Computed values

crystal & symmetry & system & functional & remark & result \\
\hline
antimony oxybromide (SbOBr) & C2/m & antimony-121 Mössbauer spectra & r2SCAN+rVV10 & - & antimony isomer shift referenced to InSb -5.22 mm/s; eQV_zz(Sb) 14.19 mm/s; electric field gradient (EFG) V_zz at antimony nuclei -32.4 ×10²¹ V/m²; asymmetry parameter η of the Sb EFG tensor 0.08 \\
ScRuGa & P-62m & - & DFT (r2SCAN) & - & volume 16.2 A^3/atom \\
CaAl2Ge2 & P-3m1 & - & DFT (r2SCAN) & - & abs. cross section per particle volume (small sphere in water, 400–700 nm) 4.3 μm²/μm³; abs. cross section per particle volume (small sphere in water, 700–1350 nm) 0.46 μm²/μm³ \\
orthorhombic MgSiN2 & Pna21 & N on Si's site, in the growth that favours it most & r2SCAN with HSE06 band edges & - & formation energy at the VBM for charge state +1 6.28 eV; formation energy at the VBM for charge state 0 8.12 eV; formation energy at the VBM for charge state -1 10.98 eV; formation energy at the VBM for charge state -2 14.96 eV; formation energy at the VBM for charge state -3 19.98 eV \\
3R-MoTe2 & R3m & Mo vacancy & r2SCAN+rVV10 with HSE06 band edges & further charges may be stable & number of singly occupied orbitals in the +1 charge state 3; number of singly occupied orbitals in the 0 charge state 2; number of singly occupied orbitals in the -1 charge state 1; number of singly occupied orbitals in the -2 charge state 2; number of singly occupied orbitals in the -3 charge state 1 \\
Am(BF4)3 & P63/m & - & DFT (r2SCAN) & - & formation energy from the elements -3.30 eV per atom \\
(0 0 1) orthorhombic triiron boride surface & Pnma & - & DFT (r2SCAN) & - & vacuum work function 4.42 eV \\
Mg4Te3S & Pmn21 & F on S's site, in the growth that favours it most & r2SCAN+rVV10 with HSE06 band edges & - & formation energy at the VBM for charge state +1 -0.50 eV; formation energy at the VBM for charge state 0 1.74 eV; formation energy at the VBM for charge state -1 4.19 eV \\
KPb2MnBr8 & P2/m & - & hybrid DFT (HSE06) & - & largest absolute integrated magnetization in any Mn atomic sphere 4.33 Bohr magnetons \\
BaAu2(SO4)4 & C2/m & at 300 K & DFT (r2SCAN) & - & C_V/V 1.63 MJ/(m³ K) \\
Ba3SrRu2O9 & C2/c & - & DFT (r2SCAN) & - & m*_DOS (electrons) 7.0 m_e; effective density of states in the conduction band at 300 K 4.7e+20 cm^-3; separation between the lowest conduction band and the next one of the same spin 0.00 eV; hole effective mass 9.1 m_e; effective hole mass for density of states calculations 11 m_e; valence-band effective DOS at 300 K 8.7e+20 cm^-3 \\
Mn3Ni7Ge2 & I4/mmm & - & r2SCAN + spin-orbit coupling & - & spin-only saturation magnetization μ₀M_s 1.27 T \\
diamond cubic Si & Fd-3m & S on Si's site, in the growth that favours it most & r2SCAN with HSE06 band edges & further charges may be stable & formation energy at the VBM for charge state +2 1.38 eV; formation energy at the VBM for charge state +1 1.76 eV; formation energy at the VBM for charge state 0 2.61 eV \\
Na4Ga3Ge3O12I sodalite & - & - & DFT (r2SCAN) & - & average on-site force constant of Na 55 N/m; average on-site force constant of Ga 392 N/m; average on-site force constant of Ge 610 N/m; average on-site force constant of O 280 N/m; average on-site force constant of I 33 N/m \\
Zr2Nb2Mn6ZnGa & P-3m1 & - & DFT (r2SCAN) & - & shear modulus 82 GPa; Young's modulus (Y) 193 GPa \\
PbCoHBP2O9 & P-1 & - & r2SCAN+U & - & shear modulus 37.4 GPa; Young's modulus (Y) 95.3 GPa; lateral contraction ratio ν 0.27; density 4.73 g/cm^3; B 68.8 GPa; Ranganathan–Ostoja-Starzewski anisotropy index 0.56 \\
W3GeSi5 & I4mm & - & DFT (PBEsol) & - & formation energy from the elements -0.37 eV per atom \\
LaZnGa & Ima2 & - & DFT (PBEsol) & - & intrinsic resistivity at 300 K 59.4 uOhm cm \\
carbon (C) & Fd-3m & substitutional Be impurity adjacent to a substitutional Mg impurity & hybrid DFT (HSE06) & shallow levels aren't counted & q_max (most positive stable charge) 1 e; most negative thermodynamically stable charge state -2 e \\
olivine-type Mg2GeSe4 & - & - & DFT (r2SCAN) & - & rms displacement of Se along the a axis at 298 K 0.103 Å; r.m.s. amplitude of vibration of selenium parallel to the b axis at 298 K 0.105 Å; rms displacement of Se along c at 298 K 0.095 Å \\
TiAu4Al & Cmmm & - & DFT (r2SCAN) & - & elastic stiffness constant C11 268 GPa; elastic stiffness constant C12 135 GPa; elastic stiffness constant C13 75.5 GPa; elastic stiffness constant C22 251 GPa; elastic stiffness constant C23 137 GPa; elastic stiffness constant C33 267 GPa \\
C30H36Br2N2O4 & P-1 & - & r2SCAN+D3(BJ) & doubtful: the cell isn't fully relaxed & calculated band-gap energy 2.01 eV \\
FeNiPt6 & I4/mmm & - & SevenNet-0 (machine-learned potential) & - & lowest optical-branch frequency at the BZ center (negative for an imaginary mode) 35.54 cm⁻¹ \\
V3OF7 & C2221 & - & r2SCAN+U shifted to the HSE06 gap & - & calculated absorption onset relative to the band gap 0.02 eV; direct absorption onset at α = 10 μm⁻¹ 2.78 eV; α at 589 nm (direct transitions only) 0.00 per μm; limiting efficiency of a 0.5-micrometre-thick solar cell based on the direct absorption spectrum 8.3 % \\